compound, symmetry, method, formation energy [eV per atom]
BBeLiN₂, P3m1, r2SCAN, -1.00
CdO₆Pb₂Te, P2₁/c, PBE, -1.08